Simulation summary

Task: estimate the DFT (r2SCAN) result for Sc3Ni7Zn2 (R-3m).
Answer: reflectivity for light of wavelength 450 nm 56 %, reflectivity for light of wavelength 550 nm 58 %, reflectivity for light of wavelength 633 nm 68 % and reflectivity for light of wavelength 650 nm 70 %